Computed values

G-type La2Si2O7 (102); r2SCAN meta-GGA; surface energy 1.0 J/m²
Ta2Ni(110) deposited on Ge2ON2(110); r2SCAN+rVV10 with HSE06 band edges (remark: this method failed a lab check: a barrier's change between two metals on one substrate); electron barrier 1.23 eV; hole barrier 3.23 eV